DFT results

| Compound | Space group | System | Functional | Remark | Thermopower at 300 K for a doping level of 1e+18 cm⁻³ [μV/K] | Thermopower at 300 K for a doping level of 1e+19 cm⁻³ [μV/K] | Thermopower at 300 K for a doping level of 1e+20 cm⁻³ [μV/K] | Thermopower at 300 K for a doping level of 1e+21 cm⁻³ [μV/K] |
|---|---|---|---|---|---|---|---|---|
| Ba2La2ZnW2O12 | R-3 | free carriers (electrons) | r2SCAN + spin-orbit coupling | The electrons are so heavy that they may hop rather than move in bands, which the calculation assumes | -749 | -551 | -352 | -154 |